monoclinic GeBiGaTe4 (space group C2/m, No. 12), two-dimensional crystal, 1 layer by rVV10 (remark: doubtful: the cells may differ in a second way, such as a distortion that only some of them made, so their differences needn't come from the stated change) -> cleavage energy 0.43 J m⁻²
monoclinic IrMnCl6 (space group C2, No. 5), two-dimensional crystal, 2 layers by r²SCAN+rVV10 -> cleavage energy 0.24 J m⁻²
monoclinic ordered Hf0.5Zr0.5S1.5Se0.5 (space group C2/m, No. 12), two-dimensional crystal, 3 layers by r²SCAN+D3(BJ) -> cleavage energy 0.35 J m⁻²
Re2SSeTe2 (space group P-1), sheet, 1 layer by r²SCAN+D3(BJ) -> cleavage energy 0.42 J m⁻²
FePbO3 (space group R-3), sheet, 1 layer by rev-vdW-DF2 (remark: doubtful) -> cleavage energy 0.22 J m⁻²
rhombohedral TiSTe (space group R-3m, No. 166), two-dimensional crystal, 3 layers by r²SCAN+D3(BJ) -> cleavage energy 0.41 J m⁻²
orthorhombic ThSrBr6 (space group Pmma, No. 51), two-dimensional crystal, 2 layers by rVV10 -> cleavage energy 0.29 J m⁻²
Sc2S3 (space group P-3m1), sheet, 2 layers by r²SCAN+D3(BJ) -> cleavage energy 0.31 J m⁻²
trigonal SnHf2S6 (space group P-31m, No. 162), two-dimensional crystal, 3 layers by rVV10 -> cleavage energy 0.37 J m⁻²
Li2RuBr6 (space group P-31m), sheet, 1 layer by rVV10 -> cleavage energy 0.28 J m⁻²
monoclinic SnTiS3Se (space group Pm, No. 6), two-dimensional crystal, 1 layer by PET-OMat-S+D3(BJ) (machine-learned potential) -> cleavage energy 0.38 J m⁻²
ZrSnS3Se (space group Pmn21), sheet, 3 layers by HSE06+D3 -> cleavage energy 0.23 J m⁻²
trigonal Sn2TeS6 (space group P-31m, No. 162), two-dimensional crystal, 1 layer by r²SCAN+D3(BJ) -> cleavage energy 0.28 J m⁻²
rhombohedral MnCa2I6 (space group R-3, No. 148), two-dimensional crystal, 2 layers by rVV10 -> cleavage energy 0.26 J m⁻²
triclinic PdSe6I2 (space group P-1, No. 2), two-dimensional crystal, 3 layers by rVV10 -> cleavage energy 0.49 J m⁻²
monoclinic AlNaP2Se6 (space group C2, No. 5), two-dimensional crystal, 3 layers by r²SCAN+D3(BJ) -> cleavage energy 0.29 J m⁻²
rhombohedral Te2As2Se (space group R-3m, No. 166), two-dimensional crystal, 3 layers by PBEsol+D3(BJ) -> cleavage energy 0.81 J m⁻²
monoclinic Pt2ZrS2Se4 (space group Cm, No. 8), two-dimensional crystal, 4 layers by rVV10 -> cleavage energy 0.47 J m⁻²
rhombohedral InS (space group R-3m, No. 166), two-dimensional crystal, 1 layer by r²SCAN+D3(BJ)-ATM+SOC -> cleavage energy 0.22 J m⁻²
monoclinic ordered GaSe0.25S0.75 (space group C2/m, No. 12), two-dimensional crystal, 2 layers by PET-OMat-S+D3(BJ) (machine-learned potential) -> cleavage energy 0.30 J m⁻²
HfPtSe3Te (space group Cm), sheet, 1 layer by r²SCAN+D3(BJ) -> cleavage energy 0.45 J m⁻²
monoclinic ordered Sn0.5Ge0.5S0.75Se1.25 (space group Pm, No. 6), two-dimensional crystal, 3 layers by HSE06+D3 -> cleavage energy 0.23 J m⁻²
ZrS3 (space group P21/m), sheet, 2 layers by rev-vdW-DF2 -> cleavage energy 0.33 J m⁻²
monoclinic ordered Sn0.5Ge0.5S0.5Se1.5 (space group P21/m, No. 11), two-dimensional crystal, 2 layers by r²SCAN+D3(BJ)-ATM -> cleavage energy 0.25 J m⁻²
CdSn2I6 (space group C2/m), sheet, 2 layers by PET-OMAD-S+D3(BJ) (machine-learned potential) -> cleavage energy 0.33 J m⁻²
Na2PdCl6 (space group R-3), sheet, 3 layers by r²SCAN+D3(BJ) -> cleavage energy 0.25 J m⁻²
rhombohedral BiMgSrI (space group R-3m, No. 166), two-dimensional crystal, 1 layer by rVV10 -> cleavage energy 0.23 J m⁻²
monoclinic BiCaBS4 (space group C2/m, No. 12), two-dimensional crystal, 1 layer by r²SCAN+D3(BJ) -> cleavage energy 0.39 J m⁻²
monoclinic MoSnSe4 (space group Cm, No. 8), two-dimensional crystal, 2 layers by r²SCAN+rVV10 -> cleavage energy 0.38 J m⁻²
rhombohedral PbLu2Cl2 (space group R-3m, No. 166), two-dimensional crystal, 3 layers by rVV10 -> cleavage energy 0.29 J m⁻²
monoclinic InSbTe2 (space group P21/m, No. 11), two-dimensional crystal, 2 layers by BEEF-vdW -> cleavage energy 0.30 J m⁻²
monoclinic ordered WSSe0.5Te0.5 (space group Cm, No. 8), two-dimensional crystal, 1 layer by PET-OMat-S+D3(BJ) (machine-learned potential) -> cleavage energy 0.51 J m⁻²